First-principles data

When B3 N2 P1 [#119] (+1.5% strain applied along the [100] axis) is calculated with PBEsol (remark: doubtful), the c-axis component of the lattice thermal conductivity tensor at 300 K is 122.9 W m-1 K-1. When Al2 As3 In3 Sb2 [#160] is calculated with r2SCAN (remark: doubtful), the c-axis component of the lattice thermal conductivity tensor at 300 K is 6.449 W m-1 K-1.